{"compound": "orthorhombic TaGe", "space_group": "Immm", "method": "r²SCAN", "volume of the conventional unit cell [Å³]": 138.9, "number of atoms in the cell": 8, "volume per atom [Å³]": 17.36}
{"compound": "monoclinic HgSn3SbAs", "space_group": "P21/m", "method": "r²SCAN+rVV10", "volume of the conventional unit cell [Å³]": 316.8, "number of atoms in the cell": 12}
{"compound": "orthorhombic Cd2HgS3", "space_group": "Cmc21", "method": "PBEsol", "volume of the conventional unit cell (Z = 4) [Å³]": 598.0}
{"compound": "hexagonal CsPdH3", "space_group": "P63/mmc", "method": "r²SCAN", "volume of the conventional unit cell (10 atoms) [Å³]": 181.4, "volume per atom [Å³]": 18.14}
{"compound": "orthorhombic Sr2Cu2Zn", "space_group": "Immm", "method": "r²SCAN", "volume of the conventional unit cell [Å³]": 247.2, "number of formula units Z": 2}
{"compound": "spinel CdIn2O4", "space_group": "Fd-3m", "method": "HSE06", "volume of the conventional unit cell [Å³]": 776.7, "number of atoms in the cell": 56}
{"compound": "orthorhombic Cs2PbO3", "space_group": "Cmcm", "method": "MACE-MPA-0+D3(BJ) (machine-learned potential)", "volume of the conventional unit cell [Å³]": 543.7, "number of atoms in the cell": 24, "volume per atom [Å³]": 22.66}
{"compound": "tetragonal YHfZr2N", "space_group": "P4/mmm", "method": "PET-MAD-S 1.6 (machine-learned potential)", "volume of the conventional unit cell (Z = 1) [Å³]": 99.03}
{"compound": "hexagonal CoSe (cobalt monoselenide)", "space_group": "P63/mmc", "method": "revPBE", "volume of the conventional unit cell (Z = 2) [Å³]": 59.91}
{"compound": "orthorhombic TiF2Br2", "space_group": "Cmmm", "method": "PBE+D3(BJ)", "volume of the conventional unit cell (10 atoms) [Å³]": 245.4, "volume per atom [Å³]": 24.54}
{"compound": "monoclinic CoNiSe4", "space_group": "P2/m", "method": "PBEsol", "volume of the conventional unit cell [Å³]": 101.1, "number of formula units Z": 1}
{"compound": "triclinic C15H10BrFO3S", "space_group": "P-1", "method": "r²SCAN+rVV10", "volume of the conventional unit cell (Z = 2) [Å³]": 652.9}
{"compound": "tetragonal Ag2MgSiTe4", "space_group": "I-4", "method": "r²SCAN", "volume of the conventional unit cell [Å³]": 499.5, "number of atoms in the cell": 16, "volume per atom [Å³]": 31.22}
{"compound": "BaFCl", "space_group": "P-6m2", "method": "r²SCAN-L", "volume of the conventional unit cell [Å³]": 73.09, "number of atoms in the cell": 3, "volume per atom [Å³]": 24.36}
{"compound": "TeAt", "space_group": "P-1", "method": "BEEF-vdW", "remark": "doubtful: it relaxed to a cell whose proportions differ from the given one's by over 8%", "volume of the conventional unit cell [Å³]": 217.2, "number of atoms in the cell": 4}
{"compound": "FeSb2O4", "space_group": "P42/mbc", "method": "PET-OMat-S (machine-learned potential)", "volume of the conventional unit cell [Å³]": 465.3, "number of formula units Z": 4}
{"compound": "trigonal AuAgCl6", "space_group": "P312", "method": "HSE06", "volume of the conventional unit cell [Å³]": 199.1, "number of formula units Z": 1}
{"compound": "monoclinic ZnNiAs2O7", "space_group": "P21/c", "method": "r²SCAN+U", "volume of the conventional unit cell (Z = 4) [Å³]": 532.0, "volume per atom [Å³]": 12.09}
{"compound": "rhombohedral MgAlInSiO6", "space_group": "R3", "method": "PBEsol", "volume of the conventional unit cell (hexagonal axes) [Å³]": 289.3, "number of formula units Z": 3}
{"compound": "rhombohedral ordered NiGe0.25Si0.75", "space_group": "R3", "method": "r²SCAN", "volume of the conventional unit cell (hexagonal axes) [Å³]": 276.9, "number of atoms in the cell": 24}
{"compound": "rhombohedral Ti2Al5", "space_group": "R-3m", "method": "EAM (force field)", "volume of the conventional unit cell (hexagonal axes) [Å³]": 359.6, "number of formula units Z": 3}
{"compound": "tetragonal ordered Sn0.5Si0.5C", "space_group": "P-4m2", "method": "PBE", "volume of the conventional unit cell [Å³]": 52.70, "number of atoms in the cell": 4}
{"compound": "HfZrN2", "space_group": "P4/mmm", "method": "PBE", "volume of the conventional unit cell [Å³]": 47.66, "number of formula units Z": 1, "volume per atom [Å³]": 11.92}
{"compound": "tetragonal lanthanum oxide chloride", "space_group": "P4/nmm", "method": "PBE", "volume of the conventional unit cell [Å³]": 119.1, "number of atoms in the cell": 6}
{"compound": "tetragonal CsPbBr3 (caesium lead bromide)", "space_group": "I4/mcm", "method": "HSE06", "volume of the conventional unit cell [Å³]": 825.4, "number of atoms in the cell": 20, "volume per atom [Å³]": 41.27}
{"compound": "rhombohedral BaCr3Mn4O12", "space_group": "R-3", "method": "PBE+U", "volume of the conventional unit cell (hexagonal axes) [Å³]": 651.6, "number of atoms in the cell": 60}
{"compound": "trigonal SnSi3", "space_group": "P3m1", "method": "r²SCAN", "volume of the conventional unit cell [Å³]": 93.83, "number of formula units Z": 1}
{"compound": "Ga2Sc3N5", "space_group": "C2/m", "method": "PET-MAD-S 1.6 (machine-learned potential)", "volume of the conventional unit cell [Å³]": 211.8, "number of formula units Z": 2, "volume per atom [Å³]": 10.59}
{"compound": "rhombohedral Fe2O3 (diiron trioxide)", "space_group": "R-3c", "method": "PBEsol", "volume of the conventional unit cell (hexagonal axes) [Å³]": 251.2, "number of atoms in the cell": 30}
{"compound": "tetragonal Sr2Rh4NiP3", "space_group": "P-4m2", "method": "PBEsol", "volume of the conventional unit cell [Å³]": 163.5, "number of formula units Z": 1}
{"compound": "cubic PtMg3", "space_group": "Pm-3m", "method": "r²SCAN", "volume of the conventional unit cell [Å³]": 70.23, "number of formula units Z": 1}
{"compound": "monoclinic K2BaCd2O4", "space_group": "C2/m", "method": "MS1", "volume of the conventional unit cell (18 atoms) [Å³]": 367.2}